DFT results

* CsKNa2Mg4Bi4 [I4mm]: PET-OMAD-S (machine-learned potential) volume of the unit cell 799.9 Å³, number of formula units Z 2
* Ag2CrSi [P4/nmm]: r2SCAN volume of the unit cell 1165 Å³, number of atoms in the cell 80
* Pt2Ag4Au3 [C2/m]: r2SCAN volume of the unit cell (18 atoms) 302.0 Å³
* ZrTa3C4 [R-3m]: PBEsol volume of the unit cell (hexagonal axes, 24 atoms) 271.9 Å³